Simulation summary

1. Hf3TiC2Si2 (space group No. 156): r²SCAN unit cell volume (8 atoms) 118.7 Å³, volume per atom 14.83 Å³
2. MgYAu2 (space group No. 123): LDA unit cell volume (4 atoms) 77.36 Å³, volume per atom 19.34 Å³
3. YIn5N6 (space group No. 10): PET-OMAD-S (machine-learned potential) unit cell volume (Z = 1) 154.4 Å³
4. Rb2BiH (space group No. 63): r²SCAN unit cell volume 710.6 Å³, number of formula units Z 4, volume per atom 44.41 Å³
5. ZnAl4As4S (space group R3m): PET-OMat-S (machine-learned potential) unit cell volume (hexagonal axes, 30 atoms) 689.0 Å³, volume per atom 22.97 Å³
6. Er2Mo2C3 (space group No. 12): r²SCAN unit cell volume 202.2 Å³, number of formula units Z 2
7. InAl2P2Sb (space group No. 8): GGA-PBEsol unit cell volume (Z = 4) 591.4 Å³
8. Ga2Al2PAs3 (space group Fmm2): GGA-PBEsol unit cell volume 707.4 Å³, number of formula units Z 4, volume per atom 22.11 Å³